DFT results

crystal	symmetry	method	result
Ga2O16P5Rb	Pc	r2SCAN with spin–orbit coupling	magnitude of the valence-band spin splitting 0.00 meV; spin splitting of the conduction band 0.00 meV
ordered VMn2Ge0.5Si0.5	P4/mmm	HSE12	density of states N(E) averaged over approximately E_F ± 0.2 eV 0.443 states/eV per atom; G_H 58.74 GPa; Young's modulus (Voigt–Reuss–Hill average) 164.3 GPa; single-crystal elastic constant C11 339.8 GPa; single-crystal elastic constant C12 285.5 GPa; single-crystal elastic constant C13 182.5 GPa
As2AuHf6	P-62m	r2SCAN	DOS(E_F) 0.50 per eV per atom
F3Pt	R-3	r2SCAN	mean atomic volume 13.4 Å³ per atom